Calculated properties

[r2SCAN] B20 CoGe (space group P213): unit cell volume (Z = 4) = 95.99 Å³
[r2SCAN] Rb2NaCoH6 (space group P-3m1): unit cell volume (10 atoms) = 165.6 Å³
[MN15] Ba2MgSeO6 (space group Fm-3m): unit cell volume (Z = 4) = 495.8 Å³, volume per atom = 12.39 Å³
[SevenNet-l3i5 (machine-learned potential)] ScPdCuGe2 (space group I-4m2): volume of the conventional unit cell = 167.0 Å³, number of atoms in the cell = 10
[PET-OMAD-S (machine-learned potential)] HfIrAuSn (space group I-4m2): cell volume V = 143.3 Å³, number of atoms in the cell = 8
[PBEsol] SrHfP2O8 (space group P-3m1): volume of the conventional unit cell = 166.5 Å³, number of formula units Z = 1, volume per atom = 13.88 Å³
[r2SCAN+U] FeCrF5 (space group P-1): volume of the conventional unit cell (14 atoms) = 177.5 Å³
[r2SCAN+rVV10] Ba3ZrTi2O9 (space group P-3m1): unit-cell volume (15 atoms) = 199.3 Å³
[r2SCAN] NaBF4 (space group P-43m): unit cell volume = 73.08 Å³, number of atoms in the cell = 6
[r2SCAN] Sr2CaNpN4 (space group Fmm2): cell volume (32 atoms) = 524.5 Å³
[r2SCAN] Ga15Sn8IrO32 (space group P1): unit cell volume (Z = 1) = 834.4 Å³
[r2SCAN] InGa2SbAs2 (space group P3m1): volume of the conventional unit cell = 160.2 Å³, number of atoms in the cell = 6
[N12] SrLaFe2O5 (space group P4/mmm) (remark: doubtful): conventional cell volume (Z = 1) = 108.5 Å³
[r2SCAN] YOs2B2 (space group P4/nmm): volume of the unit cell (Z = 2) = 134.4 Å³
[r2SCAN] LaNiPdGa2 (space group P4/nmm): conventional cell volume (Z = 2) = 183.1 Å³
[PBE] Li2ZrPt (space group F-43m): unit cell volume (Z = 4) = 262.1 Å³, volume per atom = 16.38 Å³
[PET-OMat-S (machine-learned potential)] TiCoGe (space group P-62m): unit cell volume = 123.9 Å³, number of formula units Z = 3
[MEAM (force field)] Pt5Ni7 (space group C2/m): conventional cell volume = 305.6 Å³, number of atoms in the cell = 24, volume per atom = 12.73 Å³
[PBEsol] LaCr2Si2C (space group P4/mmm): unit cell volume = 84.79 Å³, number of atoms in the cell = 6
[PET-OMAD-S (machine-learned potential)] hexagonal diamond Si (space group P63/mmc): unit cell volume = 80.13 Å³, number of atoms in the cell = 4, volume per atom = 20.03 Å³
[optB88-vdW] WTiSiN (space group Pmm2): unit cell volume = 51.61 Å³, number of formula units Z = 1
[r2SCAN+rVV10] D019 WIr3: cell volume V = 114.6 Å³, number of formula units Z = 2
[r2SCAN+rVV10] MgCoSb2 (space group R-3m): conventional cell volume (hexagonal axes, Z = 3) = 251.0 Å³
[PBEsol] Sc2GeS (space group I-42d): volume of the unit cell (Z = 4) = 411.5 Å³, volume per atom = 25.72 Å³
[revPBE] SrPd2As2 (space group I4/mmm): unit cell volume (Z = 2) = 212.8 Å³
[PBEsol] Hf3TaSn2 (space group P-3m1): conventional cell volume = 120.8 Å³, number of atoms in the cell = 6, volume per atom = 20.13 Å³
[r2SCAN+rVV10] Ba4Ag3Ge20 (space group Pm-3n): conventional cell volume (Z = 2) = 1269 Å³
[AM05] LiPd2Si (space group Fm-3m): volume of the unit cell = 201.9 Å³, number of formula units Z = 4
[PBE] BiSb5Ni6 (space group R32): cell volume V (hexagonal axes) = 655.4 Å³, number of atoms in the cell = 36, volume per atom = 18.21 Å³
[SevenNet-l3i5+D3(BJ) (machine-learned potential)] WS2 (space group P63/mmc): unit-cell volume (6 atoms) = 105.1 Å³
[PBE] TaCrN2 (space group P3m1): unit cell volume = 47.26 Å³, number of formula units Z = 1
[r2SCAN+rVV10] Ca2TeBr2 (space group C2/m): unit cell volume (Z = 2) = 323.1 Å³